* Mn3Co (I4/mmm): MACE-MPA-0 (machine-learned potential) cell volume 174.3 Å³, number of formula units Z 4
* Tl2Mn5Se6 (#22): r2SCAN meta-GGA volume of the unit cell (Z = 4) 1424 Å³
* Hf2CN (#166): PET-MAD-S 1.6 (machine-learned potential) volume of the unit cell (hexagonal axes, 12 atoms) 145.1 Å³
* KCu2VTe4 (#40): r²SCAN+rVV10 cell volume (Z = 4) 923.5 Å³
* SnGeSe2 (#160): SevenNet-l3i5 (machine-learned potential) cell volume V (hexagonal axes) 312.1 Å³, number of formula units Z 3
* ThCu2Sb2 (#164): GGA-PBEsol cell volume V (5 atoms) 113.5 Å³
* Ba2Co2OSe2F2 (#139): r2SCAN meta-GGA unit-cell volume 336.1 Å³, number of formula units Z 2, volume per atom 18.67 Å³
* Sr2GeVO6 (#139): r²SCANh unit cell volume 223.2 Å³, number of atoms in the cell 20
* In2Al5P7 (#160): r²SCAN+D4 cell volume V (hexagonal axes, Z = 3) 913.3 Å³
* Al4As3P (P-43m): DFT-LDA volume of the conventional unit cell (8 atoms) 174.1 Å³
* UNi4Al (#216): GGA-PBEsol volume of the unit cell 313.3 Å³, number of formula units Z 4, volume per atom 13.05 Å³
* Np2O2Se (P-3m1): r2SCAN meta-GGA unit-cell volume 96.20 Å³, number of atoms in the cell 5
* SrLa3Ni2N4 (#38): GGA-PBEsol volume of the conventional unit cell 333.4 Å³, number of formula units Z 2, volume per atom 16.67 Å³
* SrZrTe3 (Pnma): r²SCAN+rVV10 cell volume (20 atoms) 638.4 Å³, volume per atom 31.92 Å³
* UV2O6 (P-31m): r²SCAN+U cell volume 102.9 Å³, number of atoms in the cell 9
* GdNi9In2 (P4/mbm): r2SCAN meta-GGA volume of the unit cell 322.8 Å³, number of atoms in the cell 24, volume per atom 13.45 Å³